Crystal, Space group, Case, Functional, Remark, Result, expt.
Sn3PbS8, R-3, -, rev-vdW-DF2, doubtful: it includes the strain energy of another functional's geometry, "E_mix (ref. PbS₂ and SnS₂, both Pa3̄) -0.480 meV/atom", -
PtTe5, P2/m, -, r²SCAN+rVV10, -, Drude plasma frequency 2.83 eV; Fermi velocity vF (rms) 5.67 ×10⁵ m/s; bulk resistivity × electron mean free path 37.9 ×10⁻¹⁶ Ω m²; smallest intraband plasma frequency 1.47 eV; ħω_p (max) 3.34 eV; product of resistivity and electron mean free path along the most favourable axis 28.6 ×10⁻¹⁶ Ω m², -
ZnSnSbP, Cc, -, r²SCAN+rVV10 shifted to the HSE06 gap, -, static refractive index n(0) 3.61; optical permittivity ε_opt 13.0; index of refraction at 589 nm 4.52; long-wavelength birefringence 0.311; birefringence (λ = 589 nm) 0.459; direct-transition absorption onset at α = 1 × 10⁴ cm⁻¹ 1.11 eV, -
La₅Si₂As₂, #64, -, r²SCAN+rVV10, -, Drude plasma frequency 1.78 eV; Fermi velocity vF (rms) 2.13 ×10⁵ m/s; bulk resistivity × electron mean free path 36.1 ×10⁻¹⁶ Ω m²; smallest intraband plasma frequency 1.59 eV; ħω_p (max) 1.89 eV; product of resistivity and electron mean free path along the most favourable axis 32.1 ×10⁻¹⁶ Ω m², -
"P6/mmm VB2(10-11) on Pmn21 Cu2HgSiS4(010), fit 2", -, -, r²SCAN+rVV10 with HSE06 band edges, this method failed a lab check: a barrier's change between two metals on one substrate, Schottky barrier height for electrons 0.722 eV; Schottky barrier height for holes 0.918 eV, -
Ag₃BO₃, #167, "N atom occupying an O lattice site (NO), host decomposition products as atomic reservoirs", r²SCAN with HSE06 band edges, -, formation energy in the +1 charge state with the Fermi level at the valence band maximum 3.76 eV; formation energy in the 0 charge state with the Fermi level at the valence band maximum 4.36 eV; formation energy in the -1 charge state with the Fermi level at the valence band maximum 5.90 eV, -
1L-arsenene/IrO₂ (110), -, -, r²SCAN+rVV10, the sheet didn't stay whole, unrelaxed work of separation W_sep 1.57 J/m^2; interlayer spacing at the contact 1.47 Å; WF of the contact 5.97 eV; ΔE_vac on adding the sheet -1.62 eV, -
La₃Ir₂Ga₄, #12, -, DFT-r2SCAN, -, elastic tensor component C44 36.9 GPa; elastic tensor component C55 23.2 GPa; elastic tensor component C66 24.1 GPa; elastic tensor component C15 -20.2 GPa; elastic tensor component C25 -15.3 GPa; elastic tensor component C35 -11.5 GPa, -
Zr₃S₂Se₃Te, #156, -, DFT-PBEsol, doubtful: it includes the strain energy of another functional's geometry, enthalpy of formation -1.33 eV per atom, -
Sr₂MnO₄, #14, -, r²SCAN+U, -, maximum spin moment within an atomic sphere 2.33 μ_B; energy by which the best altermagnetic configuration is favored over the best non-altermagnetic one -3.8 meV per magnetic atom, "Sr2MnO4 (K2NiF4 type, I4/mmm): ordered moment = 2.42 μB (for Mn, along c, neutron diffraction)"
CaCu₂S₂, #164, vacancy on the S sublattice (VS), r²SCAN with HSE06 band edges, -, (2+/0) thermodynamic transition level above the valence band edge 0.52 eV; (2+/0) thermodynamic transition level below the conduction band edge 1.90 eV; (0/-) thermodynamic transition level above the valence band edge 2.12 eV; (0/-) thermodynamic transition level below the conduction band edge 0.29 eV; (-/2-) thermodynamic transition level above the valence band edge 2.36 eV; (-/2-) thermodynamic transition level below the conduction band edge 0.06 eV, -
CaY₂PtO₆, #14, -, DFT-r2SCAN, -, elastic tensor component C46 3.1 GPa, -
Cr₃FeAl₂, #99, -, DFT-r2SCAN, -, volume per atom 13.1 A^3/atom, -
TiTa₂Be₉, #166, -, DFT-r2SCAN, -, titanium 3d occupation number per atom 2.7; occupied Ti 3d band center relative to the Fermi level -1.35 eV; tantalum 5d occupation number per atom 3.8; occupied Ta 5d band center relative to the Fermi level -1.75 eV, -
CrMnRu4Ga2, P4/mmm, -, DFT-r2SCAN, -, elastic tensor component C11 393 GPa; elastic tensor component C12 99.7 GPa; elastic tensor component C13 168 GPa; elastic tensor component C33 342 GPa; elastic tensor component C44 154 GPa; elastic tensor component C66 80.0 GPa, -
Ti₄Cu₂In₅, #10, -, DFT-r2SCAN, -, Ti 3d PDOS at EF (states/eV/Ti atom) 0.81; Cu 3d PDOS at EF (states/eV/Cu atom) 0.11; In 5s PDOS at EF (states/eV/In atom) 0.019; In 5p PDOS at EF (states/eV/In atom) 0.14, -
TiNbCo₅Pt, #25, -, HSEsol, -, volume per atom 11.6 A^3/atom, -
Zr₃Ru₄Sb, #166, -, DFT-r2SCAN, -, average Bader volume of Zr 12.7 Å^3; average Bader volume of Ru 19.8 Å^3; average Bader volume of Sb 19.2 Å^3, -
Cu₂In₂SiS₆(201̄) surface, #9, "half a plane of S termination above S, from the bulk band edges", DFT-HSE06, -, valence band maximum below the vacuum level 6.38 eV, -
pyrite-type MgSe₂, #205, at a temperature of 600 K, DFT-r2SCAN, -, phonon thermal conductivity 3.0 W m-1 K-1; isotope-pure lattice thermal conductivity (LTC) 3.1 W m-1 K-1; κ_lat (grain size 100 nm) 2.5 W m-1 K-1; lattice contribution to the thermal diffusivity 1.7 mm²/s; volumetric heat capacity at constant volume 1.80 MJ/(m³ K); specific-heat-weighted anharmonic phonon linewidth in percent of frequency 3.4, -
Tb₃Pd₇P₄, #12, -, DFT-r2SCAN, 4f levels left out, calculated band gap 0.00 eV, -
Ba₃Sc₂Cu₂O₅S₂, #139, "biaxial ε∥ = -0.5%, (110) plane", DFT-r2SCAN, -, εzz (z normal to the (110) plane) 0.306 %, -
TlRhO₃, #227, -, DFT-r2SCAN, -, crystallographic density Dx 9.13 g cm⁻³; energy relative to competing phases 13 meV/atom; atomization energy per atom 4.07 eV per atom; D(EF) 0.10 per eV per atom, -
InGa₃Al₂P₆, #25, -, MS2, -, calculated width of the largest electronic gap close to EF 1.815 eV; calculated energy of the lowest unoccupied state relative to the highest occupied state 1.815 eV, -
Nb₄NiGa, #124, -, DFT-r2SCAN, "metallic, and in good metals electrons carry most of the heat", Pugh's ductility index (B/G) 1.78; speed of sound (longitudinal) 6.20 km/s; vt 3.52 km/s; average sound speed v_avg 3.91 km/s; Debye temperature 459 K; κ_min 1.1 W m-1 K-1, -
R-3m Ba3As2O8(01-12) on F-43m ZnSe(110), -, -, r²SCAN+rVV10, -, work of separation 0.84 J/m^2; closest atomic contact across the interface 2.03 Å; interface dipole barrier -2.13 eV, -
CaB₂HfO₆, #167, "biaxial ε∥ = -1.2%, (0001) plane", r²SCAN+SOC, -, calculated minimum vertical band gap 5.698 eV, -
"HfSiS (001) [P4/nmm]/HfO₂ (110) [Fm3̄m], fit 2", -, -, r²SCAN+rVV10, -, closest atomic contact across the interface 2.99 Å; interface dipole barrier -0.238 eV, -
GaBP₂, #156, "biaxial ε∥ = +0.8%, (101̄0) plane", DFT-PBEsol, -, volume per atom 15.7 A^3/atom, -
CaCuGe₂, #63, -, DFT-r2SCAN, -, average Bader volume of Ca 13.9 Å^3; average Bader volume of Cu 16.0 Å^3; average Bader volume of Ge 23.1 Å^3, -
Ag₆ClF₅, #12, -, DFT-HSE06, -, calculated smallest valence-to-conduction band separation at the same k-point 1.47 eV; calculated energy gap including spin-orbit interaction 1.31 eV; calculated minimum direct band gap with spin-orbit coupling 1.43 eV, -
Ba₃YB₉O₁₈, #176, -, DFT-r2SCAN, -, shortest B–O distance 1.32 Å; shortest Y–O distance 2.27 Å; shortest Ba–O distance 2.72 Å, -